Task: estimate the r2SCAN result for TmPt7Sn2 in I4/mmm.
Answer: unit cell volume (Z = 2) 366.0 Å³

Task: estimate the PBEsol result for monoclinic Ni4YLa3 in Cm.
Answer: unit cell volume 336.4 Å³ and number of atoms in the cell 16

Q: What does r2SCAN give for monoclinic Nb2O5 in C2?
A: The unit cell volume is 1789 Å³, the number of formula units Z is 18 and the volume per atom is 14.20 Å³.

Q: What does PBEsol give for hexagonal CdS?
A: The unit cell volume (4 atoms) is 99.27 Å³.

Q: What does r2SCAN give for triclinic BaGeO2 in P-1?
A: The unit cell volume (80 atoms) is 1482 Å³.

Task: estimate the r²SCAN+rVV10 result for Pb2ZrTiO6 in P4mm.
Answer: unit cell volume (10 atoms) 135.7 Å³

Q: What does HSEsol give for monoclinic EuPO4?
A: The unit cell volume (24 atoms) is 276.2 Å³.

Task: estimate the r²SCAN+rVV10 result for hexagonal OsMn2K3H9 in P63/mmc.
Answer: unit cell volume (Z = 2) 349.2 Å³

Q: What does r2SCAN give for KNaB2O4 in R-3?
A: The unit cell volume (hexagonal axes) is 1810 Å³ and the number of formula units Z is 18.

Task: estimate the PET-OMat-S (machine-learned potential) result for orthorhombic PdLaSi2 in Cmcm.
Answer: unit cell volume 317.3 Å³ and number of atoms in the cell 16

Task: estimate the r2SCAN result for pyrochlore Ru2Y2O7.
Answer: unit cell volume (Z = 8) 1046 Å³

Task: estimate the PBEsol result for tetragonal In2CdZr in P4/mmm.
Answer: unit cell volume (4 atoms) 83.83 Å³

Task: estimate the AM05 result for tetragonal Ga4Ti2Sc in I4/mmm.
Answer: unit cell volume 229.2 Å³ and number of atoms in the cell 14

Task: estimate the r2SCAN result for tetragonal Pd2HfMg2 in I4/mmm.
Answer: unit cell volume (Z = 2) 179.0 Å³ and volume per atom 17.90 Å³

Q: What does PBE give for Cd3STe2 in Cm?
A: The unit cell volume (Z = 4) is 785.2 Å³.

Task: estimate the r²SCAN+rVV10 result for Hg4Cd4PoTe7 in F-43m.
Answer: unit cell volume 2243 Å³ and number of atoms in the cell 64